At the PBEsol+D3(BJ) level, Ba2MgO3 (space group P-3m1, #164) shows a softest optical mode frequency at q = 0 (negative if unstable) of 68.29 1/cm.
At the r2SCAN+rVV10 level, the K(110)–Fe2P-type Pd2Si(0001) interface shows an ideal work of separation of 1.23 J/m2, an adhesion work (no more than twice the surface energy of the metal) of 0.26 J/m2, a contact angle θ of 0 deg and an interlayer distance at the interface of 2.50 Å.